- CaF2-type cobalt disilicide, biaxial ε$_∥$ = -1%, (111) plane: CHGNet 0.3.0 (machine-learned potential) energy relative to the unstrained structure 1.294 meV atom⁻¹, mean in-plane stress (negative in compression) -1.614 GPa
- Fe6 Ge1 V1 (P4/mmm, no. 123): r²SCAN with spin–orbit coupling spin magnetization μ₀M 1.54 T
- Al9 Ba1 Sr4 (R$\bar{3}$m, no. 166): DFT-r2SCAN Fermi-level DOS projected onto Ba 5d orbitals (per eV per Ba atom) 0.41, Fermi-level DOS projected onto Sr 4d orbitals (per eV per Sr atom) 0.43, Fermi-level DOS projected onto Al 3p orbitals (per eV per Al atom) 0.33
- FeC$_4$O$_4$·2H$_2$O (R$\bar{3}$, no. 148): r²SCAN+U+rVV10 shifted to the HSE06 gap E$_{onset}$ (direct absorption, α = 1/μm) 2.98 eV, calculated offset of the absorption onset above the band gap 0.03 eV, E$_{onset}$ (direct absorption, α = 10/μm) 3.17 eV, 589 nm absorption coefficient due to k-conserving transitions 0.00 per μm, ideal solar cell efficiency η (thickness L = 0.5 μm, direct absorption) 4.4 %
- NiRhP (P4/nmm): DFT-r2SCAN electrical resistivity along the a axis at 300 K 20 uOhm cm, ρ (I ∥ c) at 300 K 19 uOhm cm
- BaHCl (001) (P4/nmm)/KCl (100) (Fm$\bar{3}$m) interface: r²SCAN+rVV10 work of separation 0.439 J m⁻², smallest cross-interface atomic separation 2.94 Å, dipole-induced potential shift at the interface 1.66 eV
- Bi$_2$MgO$_6$ (100) (P4$_2$/mnm)/AlN (10$\bar{1}$0) (P6$_3$mc) interface: r²SCAN+rVV10 work of separation 2.73 J m⁻², smallest cross-interface atomic separation 1.79 Å, dipole-induced potential shift at the interface 1.72 eV
- β-moly disilicide: DFT-r2SCAN single-crystal elastic constant C11 441 GPa, single-crystal elastic constant C12 75.9 GPa, single-crystal elastic constant C13 129 GPa, single-crystal elastic constant C33 448 GPa, single-crystal elastic constant C44 157 GPa
- In3 Ta1 Zr12 (P4/mmm, no. 123): DFT-r2SCAN electric field gradient (EFG) V$_{zz}$ at tantalum nuclei -15.2 ×10²¹ V/m², electric field gradient asymmetry η at the tantalum nucleus 0.00, Ta quadrupolar coupling magnitude 1164 MHz, highest Ta NQR frequency 249 MHz
- TlBa2PrCu2O7 (P4/mmm): DFT-r2SCAN M$_{tot}$ (excl. 4f) 0.00 μB per formula unit
- N6 Sc1 Ti5 (C2/m, no. 12): r²SCAN+rVV10 E$_f$ -2.06 eV/atom
- ordered GeSe$_{0.25}$S$_{0.75}$ (P$\bar{1}$, no. 2): r²SCAN+rVV10 E$_{exf}$ per unit area 29.6 meV/Å²